{"formula": "monoclinic ZrSnSe4", "sg": "P2/m", "xc": "r2SCAN+D3(BJ)-ATM", "unit-cell volume [Å³]": 160.0, "number of atoms in the cell": 6}
{"formula": "CdO", "sg": "Fm-3m", "xc": "r2SCAN+rVV10", "cell volume [Å³]": 103.0, "number of formula units Z": 4}
{"formula": "monoclinic Ru2Rh3Pt2", "sg": "C2/m", "xc": "PBEsol", "unit-cell volume [Å³]": 194.0, "number of atoms in the cell": 14, "volume per atom [Å³]": 13.86}
{"formula": "Ga2Al4PAs5", "sg": "P3m1", "xc": "PBE", "cell volume V [Å³]": 282.8, "number of formula units Z": 1}
{"formula": "monoclinic Fe3MnNi8", "sg": "C2/m", "xc": "MEAM (force field)", "cell volume V [Å³]": 272.3, "number of atoms in the cell": 24}
{"formula": "rhombohedral Ta2Au2C", "sg": "R-3m", "xc": "HSE06", "unit cell volume (hexagonal axes) [Å³]": 230.2, "number of formula units Z": 3}
{"formula": "cubic MnCo2Pb", "sg": "Fm-3m", "xc": "OFR2", "conventional cell volume (Z = 4) [Å³]": 217.7}
{"formula": "monoclinic Sr23ZnNi24O72", "sg": "Cm", "xc": "r2SCAN+U", "volume of the conventional unit cell (240 atoms) [Å³]": 2892}
{"formula": "orthorhombic Au6Pt5", "sg": "Immm", "xc": "PBEsol", "unit cell volume (22 atoms) [Å³]": 370.1}
{"formula": "monoclinic Ba3Pd3Cu", "sg": "C2/m", "xc": "PBEsol", "cell volume (Z = 4) [Å³]": 744.3}
{"formula": "monoclinic MgPtO2(OH)2", "sg": "P21/c", "xc": "r²SCAN", "conventional cell volume [Å³]": 133.9, "number of atoms in the cell": 16, "volume per atom [Å³]": 8.370}
{"formula": "rhombohedral ordered Nb3Mo3PbSi0.5Ge0.5", "sg": "R3", "xc": "PBEsol", "unit cell volume (hexagonal axes, 48 atoms) [Å³]": 794.9, "volume per atom [Å³]": 16.56}